{"formula": "BaPH", "sg": "R3m, rhombohedral", "xc": "DFT-r2SCAN", "mean phonon frequency ⟨ω⟩ for Ba atoms [cm^-1]": 80, "mean phonon frequency ⟨ω⟩ for P atoms [cm^-1]": 180, "mean phonon frequency ⟨ω⟩ for H atoms [cm^-1]": 1047}
{"formula": "Ni₃B", "sg": "Cmcm, orthorhombic", "xc": "DFT-r2SCAN", "mean phonon frequency ⟨ω⟩ for Ni atoms [cm^-1]": 211, "mean phonon frequency ⟨ω⟩ for B atoms [cm^-1]": 486}
{"formula": "SbTe", "sg": "P3̄m1, trigonal", "xc": "r2SCAN+rVV10", "arithmetic mean of the phonon frequencies [cm^-1]": 91, "θD (from mean phonon frequency) [K]": 174, "maximum phonon gap [cm^-1]": 0, "zero-point vibrational energy (ZPVE) [meV per atom]": 16.9, "specific heat at constant volume at 298 K [J g⁻¹ K⁻¹]": 0.196}
{"formula": "LaPtAlO₆", "sg": "P312, trigonal", "xc": "DFT-r2SCAN", "arithmetic mean of the phonon frequencies [cm^-1]": 364, "θD (from mean phonon frequency) [K]": 697, "maximum phonon gap [cm^-1]": 52, "zero-point vibrational energy (ZPVE) [meV per atom]": 67.6, "specific heat at constant volume at 298 K [J g⁻¹ K⁻¹]": 0.371}